Calculated properties

crystal; space group; system; theory; remark; VBM depth below vacuum [eV]
MnAg2GeS4; I-4; (110) facet, top layer a half-occupied layer of AgMn, then S, from the bulk band edges; DFT-HSE06; -; 6.88
RbSbO2; C2/c; (110) facet, top layer Rb, then O, from the bulk band edges; DFT-HSE06; -; 3.75
WMoS3Se; -; sheet; MS1; doubtful; 5.55
GaInPSb; Pmm2; (100) facet, 14.7-Å-thick slab; DFT-PBEsol; -; 4.46
VCrO4-III; -; (001) facet, top layer a half-occupied layer of Cr, then O, from the bulk band edges; DFT-HSE06; -; 7.46
Na3GaI4; I4/mmm; (100) surface, 16.0 Å film; HSE12; -; 5.48
4H-SiC; P63mc; (10-10) facet, slab thickness 8.0 Å, H-passivated; DFT-r2SCAN; -; 5.21
Sn2BaAs2; P42mc; (100) facet; r2SCAN+rVV10; -; 2.96